First-principles data

formula; symmetry; system; functional; remark; result
TaNbW2Se8; No. 187; neutral W monovacancy (VW), 36 atoms per supercell; PBE+D3(BJ); -; density of states within about 0.4 eV of the Fermi level 0.612 states/eV per atom
LiSnTeI; No. 156; -; r²SCAN+rVV10; -; volume 32.2 Å³ per atom
K2NaAlH5; No. 8; -; DFT-r2SCAN; -; "density 1.65 g/cm³; energy above competing phases 30 meV/atom; cohesive energy 2.29 eV/atom"
α-Ti; No. 194; -; DFT-PBEsol; without LO-TO splitting; highest zone-center phonon frequency 194 cm⁻¹
Ti4CN2; No. 139; -; DFT-PBEsol; -; "density 5.101 g/cm³; mean distance to the nearest neighbour 2.065 Å; lattice constant a 4.205 Å; lattice constant c 8.523 Å; mean distance from the Ti site to its first shell of neighbours 2.100 Å"
Zn2NiO4; Cmmm; -; DFT-r2SCAN; -; volume 10.4 Å³ per atom
ScPt2Ge; No. 63; -; DFT-r2SCAN; -; formation energy -1.04 eV per atom
Lu4RuOs; Cmmm; -; DFT-r2SCAN; -; formation energy -0.39 eV per atom
SrCaTi2O6; No. 63; under biaxial strain of -1.5% in the (010) plane; DFT-PBEsol; -; "longest distance from Ti to its first shell of neighbours 1.961 Å; strain normal to the (010) plane 1.337 %"
MgAg2Cd; Fm-3m; -; PET-OMAD-S (machine-learned potential); without LO-TO splitting; highest zone-center phonon frequency 216 cm⁻¹
LuNi2Pb; No. 225; -; DFT-r2SCAN; -; "density 12.45 g/cm³; energy above competing phases 109 meV/atom; cohesive energy 4.37 eV/atom; states at Fermi level 0.56 per eV per atom"
double perovskite Ba2InNbO6; -; -; DFT-HSE06; -; "calculated least direct gap 5.25 eV; density 6.76 g/cm³; energy above competing phases -55 meV/atom"